Computed values

Task: estimate the DFT-r2SCAN result for Ca2Rh3Ga in R-3m.
Answer: E_f -0.64 eV/atom

Task: estimate the DFT-r2SCAN result for Ti2NbMo2 in R-3m.
Answer: inverse volume compressibility 176 GPa

Task: estimate the HSE06+D3 result for TeI3 in #8 (on the lattice of TeBr3).
Answer: lowest optical phonon frequency at Γ (imaginary shown as negative) 30.86 cm^-1

Task: estimate the DFT-HSE06 result for a random alloy of Hf0.75Zr0.25Se3 in P21/m.
Answer: calculated E_g (with SOC) 0.93 eV, calculated min. direct gap 1.32 eV and calculated bandgap bowing coefficient b -0.05 eV

Q: What does DFT-HSE06 give for AlAu2Cd in #123?
A: The electronic DOS in a window of about ±0.2 eV centered on the Fermi energy is 0.205 states/eV per atom and the ⟨v_F⟩ is 12.30 10⁵ m/s.

Q: What does DFT-r2SCAN give for AgLa in #62?
A: The average partial charge on lanthanum by Bader partitioning is 1.26 e and the average partial charge on silver by Bader partitioning is -1.26 e.

Q: What does r2SCAN+rVV10 give for Nb6LuCl18 in #148?
A: The shear modulus is 18.2 GPa, the E-modulus is 43.5 GPa, the negative ratio of transverse to axial strain is 0.19, the mass density is 3.69 g cm⁻³, the inverse volume compressibility is 23.3 GPa and the universal elastic anisotropy (A_U) is 0.79.

Task: estimate the DFT-r2SCAN result for La2Pd6Zn in P-3m1.
Answer: electron–phonon coupling constant λ 0.16, percentage of the electron-phonon coupling constant λ from the three lowest branches 20 %, SC transition temperature (Tc) 0.00 K, anisotropic superconducting transition temperature 0.00 K, γ (with electron-phonon mass enhancement) 6.4 mJ/(K² mol of formula units) and spin-summed density of states at the Fermi energy 0.26 per eV per atom

Q: What does r2SCAN+rVV10 give for UAu2Na2Te4 in #12?
A: The distance to the convex hull is 42 meV atom⁻¹, the cohesive energy is 3.61 eV/atom and the mass density is 7.89 g cm⁻³.

Task: estimate the DFT-HSE06 result for CsRbK2I4 in P2/m.
Answer: transverse elastic wave velocity in the polycrystal 1.252 km s⁻¹ and θ_D from the mean sound velocity 112.3 K

Task: estimate the DFT-HSE06 result for Mo substituting for Mg in MgCN2 in R-3m (1 in 13).
Answer: calculated width of the largest electronic gap close to E_F 1.510 eV, calculated energy gap between occupied and unoccupied states 1.297 eV, total magnetization of the cell 2 μB and maximum atom-resolved spin moment 1.704 μB

Q: What does DFT-r2SCAN give for AlMg3 in #194?
A: The imaginary dielectric function ε_2 (interband only) at 0.5 eV is 109, the imaginary dielectric function ε_2 (interband only) at 0.75 eV is 95, the imaginary dielectric function ε_2 (interband only) at 1 eV is 81, the imaginary dielectric function ε_2 (interband only) at 1.25 eV is 41, the imaginary dielectric function ε_2 (interband only) at 1.5 eV is 33 and the imaginary dielectric function ε_2 (interband only) at 2 eV is 18.

Task: estimate the DFT-r2SCAN result for Zn8IrNi2 in #12.
Answer: E_f -0.20 eV/atom

Q: What does DFT-r2SCAN give for BiMg2O6P in #63?
A: The bismuth 6s occupation number per atom is 1.7, the barycentre of the filled part of the Bi 6s band referenced to the valence band edge E_v is -7.75 eV, the bismuth 6p occupation number per atom is 1.4, the barycentre of the filled part of the Bi 6p band referenced to the valence band edge E_v is -2.80 eV, the phosphorus 3p occupation number per atom is 1.0 and the barycentre of the filled part of the P 3p band referenced to the valence band edge E_v is -5.06 eV.

Task: estimate the r2SCAN+SOC result for alpha-titanium nitride iodide in #59 (remark: The undoped crystal's own electrons and holes change the coefficient by 10 μV/K or more up to 10¹⁹ per cm³ at 300 K, up to 10²⁰ at 600 K and up to 10²⁰ at 900 K, and the second set's often at heavier doping and lower temperature too. Those values, of which some even have their sign reversed, hang on the gap, and on giving electrons and holes the same relaxation time. r2SCAN usually makes a gap too narrow. HSE06 gives these bands a gap of 0.47 eV).
Answer: intrinsic σ/τ at 300 K 1.1 ×10¹⁸ per Ω m s, intrinsic σ/τ at 600 K 2.9 ×10¹⁸ per Ω m s and intrinsic σ/τ at 900 K 5.5 ×10¹⁸ per Ω m s

Q: What does DFT-r2SCAN give for SnGa2Au4 in #166?
A: The E_f is -0.11 eV/atom.